Simulation summary

cesium copper cadmium selenide CsCuCd2Se3 (space group Ama2, #40); HSE06 hybrid DFT; total spin moment 0.00 μB per formula unit